| compound | space group | case | functional | surface electron affinity (EA) [eV] |
|---|---|---|---|---|
| monoclinic AlIn4As3Sb2 | Cm | (010) facet, 8.7-Å-thick slab | vdW-DF2 | 4.33 |